DFT results

When Sc3Fe7Al2 (space group R-3m) is calculated with DFT-r2SCAN, the enthalpy of formation is -0.21 eV/atom. We ran r2SCAN+rVV10 shifted to the HSE06 gap on Sr2SnTe4 (space group Ama2) and found that its refractive index n (λ → ∞) is 2.74, its electronic contribution to the dielectric constant is 7.49, its real part of the complex refractive index at 589 nm is 3.29, its birefringence in the long-wavelength limit is 0.107, its birefringence at 589 nm is 0.156 and its threshold energy for direct absorption of 1 per micrometer is 2.21 eV. When CoMnSc2O6 (space group P21/c) (300 K) is calculated with r2SCAN+U, the cubic anharmonic force as a percentage of the harmonic force at classical thermal displacements is 14, the % of heat-carrying phonon scattering from 4ph processes is 13 and the off-diagonal contribution to lattice thermal conductivity in percent is 19. When Ca2MgP2 (space group Cmc21) (at 600 K) is calculated with DFT-r2SCAN, the cubic anharmonic force as a percentage of the harmonic force at classical thermal displacements is 23, the % of heat-carrying phonon scattering from 4ph processes is 8 and the off-diagonal contribution to lattice thermal conductivity in percent is 15. We ran DFT-r2SCAN on the (001) Zr3Se surface (space group P42/n) (Se (out of ZrSe) termination above Zr (out of ZrSe) and Zr) and found that its surface energy γ is 1.52 J m-2. When Zr2Ta3Fe (space group R-3m) is calculated with DFT-r2SCAN, the absolute value of eQV_zz/h at the tantalum nucleus is 559 MHz, the highest Ta NQR frequency is 109 MHz, the Vzz(Fe) is -1.69 ×10²¹ V/m² and the quadrupole asymmetry parameter for iron is 0.00. When Sr2SiS4 (space group P21/m) is calculated with MS-B86bl, the enthalpy of formation is -1.60 eV/atom. We ran r2SCAN+rVV10 on hexagonal InN (10-10) grown on orthorhombic Ta3N5 (110) and found that its work of interfacial separation is 2.64 J m-2, its shortest distance across the interface is 2.07 Å and its interface dipole is -0.43 eV.